Simulation summary

BaSrLuAsO6 (space group F-43m) by MACE-MPA-0 (machine-learned potential) → unit cell volume (Z = 4) 534.4 Å³
BaLaIn4 (space group Pmma) by r²SCAN → unit-cell volume 368.3 Å³, number of formula units Z 2
Ti4NbN5 (space group #139) by r²SCAN → conventional cell volume (Z = 2) 195.2 Å³, volume per atom 9.760 Å³
Al5N3P2 (space group #166) by GGA-PBEsol → unit-cell volume (hexagonal axes, 30 atoms) 326.8 Å³, volume per atom 10.89 Å³
α-Sn (space group #227) by GGA-PBE → unit cell volume (8 atoms) 292.1 Å³
KAg2PO4 (space group #121) by r²SCAN → cell volume (16 atoms) 229.5 Å³
In3Ga2PSb4 (space group #44) by r²SCAN → unit cell volume 612.3 Å³, number of formula units Z 2
In3Au2Sb2P3 (space group #8) by MACE-MPA-0 (machine-learned potential) → cell volume V 447.1 Å³, number of atoms in the cell 20, volume per atom 22.36 Å³
Pd2Al (space group Pnma) by revPBE+D3 → cell volume 166.3 Å³, number of formula units Z 4
Pt4As7Sb (space group #146) by MACE-MPA-0 (machine-learned potential) → unit cell volume (hexagonal axes) 686.4 Å³, number of formula units Z 3
Ti7W6O30 (space group P3) by MACE-MPA-0 (machine-learned potential) → volume of the unit cell (43 atoms) 548.9 Å³
CdBe2Se3 (space group #43) by r2SCAN+rVV10 → unit cell volume (Z = 16) 1951 Å³
La2LuScO6 (space group Pm) by GGA-PBEsol → volume of the unit cell (10 atoms) 159.7 Å³
CrWMn2Rh12 (space group #139) by GGA-PBEsol → conventional cell volume (Z = 2) 427.4 Å³
RuGa2 (space group #70) by revTPSS → unit-cell volume (24 atoms) 331.9 Å³, volume per atom 13.83 Å³
Cd3HgZnTe5 (space group #8) by MACE-MPA-0 (machine-learned potential) → cell volume V 706.3 Å³, number of formula units Z 2